DFT results

Ta5Nb (Cmmm)
functional: DFT (r2SCAN)
second-order elastic constant C<sub>11</sub>: 284 GPa
second-order elastic constant C<sub>12</sub>: 150 GPa
second-order elastic constant C<sub>13</sub>: 162 GPa
second-order elastic constant C<sub>22</sub>: 283 GPa
second-order elastic constant C<sub>23</sub>: 159 GPa
second-order elastic constant C<sub>33</sub>: 273 GPa

ordered La<sub>3</sub>IrTe<sub>1.5</sub>Se<sub>0.5</sub> (C2/m), (001) facet, outermost layer Se, subsurface La
functional: r2SCAN+rVV10
WF: 4.33 eV

Ag<sub>2</sub>Sr<sub>8</sub>Ge (Cm)
functional: DFT (r2SCAN)
cohesive energy per atom: 2.36 eV atom⁻¹
theoretical density: 3.55 g/cm3

Ta<sub>2</sub>La<sub>2</sub>O<sub>7</sub>F<sub>2</sub> (C2/m), free holes
functional: HSE06+SOC
Seebeck coefficient at 300 K and a carrier concentration of 1e+18 cm⁻³: 685 uV/K
Seebeck coefficient at 300 K and a carrier concentration of 1e+19 cm⁻³: 487 uV/K
Seebeck coefficient at 300 K and a carrier concentration of 1e+20 cm⁻³: 288 uV/K
Seebeck coefficient at 300 K and a carrier concentration of 1e+21 cm⁻³: 91 uV/K

Zn<sub>4</sub>YbCa (Imm2)
functional: DFT (r2SCAN)
mean atoms-in-molecules (AIM) basin volume for Ca: 14.3 Å^3
mean atoms-in-molecules (AIM) basin volume for Yb: 18.0 Å^3
mean atoms-in-molecules (AIM) basin volume for Zn: 22.1 Å^3

monoclinic CoSb<sub>2</sub>
functional: r2SCAN+SOC
remark: The undoped crystal's own electrons and holes change the coefficient by 10 μV/K or more up to 10²⁰ per cm³ at 300 K, up to 10²⁰ at 600 K and up to 10²¹ at 900 K, and the second set's often at heavier doping and lower temperature too. Those values, of which some even have their sign reversed, hang on the overlap, and on giving electrons and holes the same relaxation time. HSE06 gives these bands no gap
intrinsic charge-carrier density (n<sub>i</sub>, 300 K): 1.3e+20 cm⁻³
intrinsic charge-carrier density (n<sub>i</sub>, 600 K): 2.2e+20 cm⁻³
intrinsic charge-carrier density (n<sub>i</sub>, 900 K): 3.5e+20 cm⁻³

Al2GeSe (I-42d), holes
functional: r2SCAN+SOC
Seebeck coefficient at 300 K and a carrier concentration of 1e+18 cm⁻³: 622 uV/K
Seebeck coefficient at 300 K and a carrier concentration of 1e+19 cm⁻³: 425 uV/K
Seebeck coefficient at 300 K and a carrier concentration of 1e+20 cm⁻³: 236 uV/K
Seebeck coefficient at 300 K and a carrier concentration of 1e+21 cm⁻³: 81 uV/K

Ir<sub>4</sub>ScCa<sub>2</sub>Ge<sub>3</sub> (P-4m2)
functional: DFT (r2SCAN)
absorption cross section per unit volume of a small sphere in water from 400 to 700 nm: 14 μm²/μm³
absorption cross section per unit volume of a small sphere in water from 700 to 1350 nm: 6.0 μm²/μm³